DFT results

Crystal & Symmetry & Functional & Unit-cell volume (5 atoms) [Å³] \\
\hline
MgLu3O & Pm-3m & r2SCAN meta-GGA & 103.3 \\